DFT results

BaCuSi (P63/mmc)
functional: HSE06
theoretical bandgap energy: 0.00 eV

HfReSi (P-62m), neutral Hf vacancy, Hf-rich
functional: r2SCAN
defect formation energy (no ionic relaxation): 5.96 eV
variation of the total magnetic moment: 0.0 μ_B

Zr2Rh (I4/mcm, #140), (1 1 0) slab, Zr termination above 2 Rh and, on the other side, 2 Zr termination above Zr
functional: r2SCAN
average surface formation energy: 1.86 J/m^2
half the trace of the mean surface stress tensor (tensile positive): 1.4 N/m

SnS2 (R-3m), sheet, 1 layer
functional: r2SCAN+D3(BJ)
E_vac − E_VBM: 7.11 eV
observed: SnS2 (P-3m1): surface ionisation energy 6.54 eV

BaTi2O5 (Pnma), La on Ba's site
functional: r2SCAN with HSE06 band edges
remark: further charges may be stable
zero-phonon line energy E_ZPL for capture of a hole by the defect with charge 0: 3.99 eV
E_rel (h⁺ capture at q = 0): 0.75 eV
average vibrational quantum for hole capture by a center of charge 0: 79 meV
lower-bound Huang-Rhys factor for capture of a hole by the defect with charge 0: 9.5
classical activation barrier to radiationless hole capture at a centre of charge 0: 3.49 eV
PL peak position for radiative hole capture by the 0 charge state: 3.24 eV

La8PtAg2 (C2/m, #12)
functional: r2SCAN
imaginary part of the interband dielectric function at 3 eV: 7.8
imaginary part of the interband dielectric function at 5 eV: 5.1

Ti5TaRu4 (P4/mmm, #123)
functional: r2SCAN
bare conduction-electron plasma energy E_p: 4.14 eV
smallest principal value of unscreened ħω_p: 3.01 eV
energy of the lowest plasmon mode: 11.09 eV
percentage of solar radiation absorbed by an opaque slab: 42 %
visible light transmission (VLT) through a 10 nm film: 12 %
width of the hyperbolic region: 0.00 eV

R-3m RbSmO2(10-14) on Cmcm Ta3N5(001)
functional: r2SCAN+rVV10
ideal work of separation: 1.58 J/m^2
shortest interatomic distance across the interface: 1.95 Å
dipole-induced potential shift at the interface: -2.64 eV

zircon-type ZrSiO4
functional: derived from first-order quasi-harmonic phonons in HSE06 (with r2SCAN's k-mesh correction)
thermal expansion mismatch (HSE06 mean α_L over 300–1000 K vs. 5 × 10⁻⁶/K): 0.97 ppm/K

CaCuO2 (Cmmm)
functional: r2SCAN
antiferromagnetic transition temperature: 152 K
mean-field transition temperature T_MF: 400 K
Weiss temperature: -351 K
magnon band width: 334 meV
maximum magnon velocity: 110 km/s
lowest spin-wave speed c_min: 18 km/s

Cs5Au2HCl (Cmcm)
functional: r2SCAN+rVV10
density of states at the Fermi energy: 0.44 per eV per atom

TiPt8Cu2 (C2/m, #12)
functional: r2SCAN
cell volume per atom: 14.6 Å^3/atom

tetragonal copper gallium telluride (110) with a cubic cadmium selenide (110) overlayer
functional: HSE06
remark: this method missed its lab check
CBO (CdSe − CuGaTe2): -1.01 eV

monoclinic HfO2 (P21/c, #14), magnesium at the hafnium position next to tantalum at the hafnium position
functional: PBE0
remark: the host may rearrange around Mg_Hf–Ta_Hf(+1)
(+/-) charge transition level above the VBM: 1.50 eV

ordered Mg0.5Zn0.5F2 (Pnc2, #30), at 300 K
functional: r2SCAN
cubic anharmonicity of the forces at classical thermal amplitudes as a percentage of the harmonic term: 21
Γ_4ph as a percentage of Γ_total for heat-carrying phonons: 6
coherences' conductivity κ_C as a percentage of total lattice thermal conductivity: 9

ScOCl (Pmmn, #59), oxygen on the chlorine site
functional: r2SCAN+rVV10 with HSE06 band edges
unpaired-electron count n_unp at a net charge of +1: 0.00
unpaired-electron count n_unp at a net charge of 0: 1
unpaired-electron count n_unp at a net charge of -1: 0.00

PdF2 (Pbca)
functional: r2SCAN
hole effective mass along b: 3.3 m₀
hole effective mass along c: 3.7 m₀
hole effective mass along a: 5.7 m₀

P-3m1 Nd2O2S(0001) on P42/nmc HfO2(100)
functional: r2SCAN+rVV10
ideal work of separation: 2.31 J/m^2
shortest interatomic distance across the interface: 2.04 Å
dipole-induced potential shift at the interface: -0.60 eV

Ni2ZnGa (Fm-3m, #225)
functional: r2SCAN
density: 8.94 g cm⁻³
energy relative to competing phases: 3 meV/atom
energy of cohesion: 3.74 eV atom⁻¹
total density of states (TDOS) at E_F: 0.50 per eV per atom

CaPtO3 (Cmcm, #63), (1 0 0) slab, CaPtO3 termination above CaPtO3
functional: r2SCAN
surface formation energy: 2.36 J/m^2

BaCuScTe3 (Cmcm, #63), holes
functional: HSE06+SOC
maximum PF/τ at 300 K with a Seebeck coefficient of at least 100 μV/K in magnitude: 2.3 ×10¹⁰ W/(m K² s)
maximum PF/τ at 600 K with a Seebeck coefficient of at least 100 μV/K in magnitude: 10 ×10¹⁰ W/(m K² s)

Y6In2GaP3 (C2/m, #12)
functional: r2SCAN
cell volume per atom: 25.7 Å^3/atom

non-crystalline Se0.44Ge0.31Si0.13In0.12
functional: r2SCAN+rVV10
remark: a learned potential made the glass
density: 4.73 g cm⁻³

AgRuO3 (R-3, #148)
functional: r2SCAN
avg. Bader charge (Ag): 0.80 e
avg. Bader charge (Ru): 2.06 e
avg. Bader charge (O): -0.95 e